| Formula | Space group | Functional | Absorption cross section per unit volume of a small sphere in water from 400 to 700 nm [μm²/μm³] | Absorption cross section per unit volume of a small sphere in water from 700 to 1350 nm [μm²/μm³] |
|---|---|---|---|---|
| La₃ScMg₂ intermetallic | P4/mmm, no. 123 | r²SCAN | 19 | 5.1 |
| scandium molybdenum boride ScMoB₄ | Immm, no. 71 | r²SCAN | 16 | 7.2 |
| Sc2RuAu | P4/mmm | r²SCAN | 19 | 5.3 |
| Heusler ScPd2In | Fm-3m | r²SCAN | 24 | 5.5 |